Simulation summary

| formula | symmetry | functional | remark | formation energy from the elements [eV/atom] |
|---|---|---|---|---|
| BaAg₂SiSe₄ | No. 121 | MS-B86bl | - | -0.77 |
| LiAc₂OsSe₆ | No. 225 | SevenNet-0 (machine-learned potential) | - | -1.00 |
| ordered In₀.₇₅Al₀.₂₅P | No. 215 | B3LYP | - | -0.52 |
| Na₃WO₄ | No. 121 | TM | doubtful: it includes the strain energy of another functional's geometry | -1.82 |
| C₁₁H₁₁AgN₂O₃S | No. 2 | r²SCAN+rVV10 | - | -0.19 |
| Ca3Pm2UAs6 | C2/m | r²SCAN+rVV10 | - | -1.44 |
| ordered InAs₀.₂P₀.₈ | No. 115 | r²SCAN+rVV10 | - | -0.35 |
| Ba₃GeTe₅ | No. 62 | r²SCAN+rVV10 | - | -1.42 |
| KHg₂InBr₈ | No. 2 | r²SCAN+rVV10 | - | -0.91 |
| ZrSn₂O₄ | No. 14 | r²SCAN+rVV10 | - | -2.41 |
| Cu₄SnTe₄ | No. 12 | r²SCAN+rVV10 | - | -0.09 |
| Ti2MoAl3 | Cmmm | PET-MAD-S 1.6 (machine-learned potential) | - | -0.38 |